Computed values

Task: estimate the r2SCAN result for monoclinic Au₃CuMn [C2/c, no. 15].
Answer: enthalpy of formation -0.2 eV atom⁻¹